Simulation summary

monoclinic HfO2 (P21/c), F on O's site next to Mg on Hf's site | HSE06 (remark: shallow levels aren't counted) | lowest stable charge state q_min: -1 e